compound & functional & valence band offset of BaO with respect to Ba$_2$PdF$_6$ [eV] & conduction band offset of BaO with respect to Ba$_2$PdF$_6$ [eV] \\
\hline
cubic BaO (100) grown on orthorhombic Ba$_2$PdF$_6$ (100) & r2SCAN+rVV10 with HSE06 band edges & 1.94 & 1.14 \\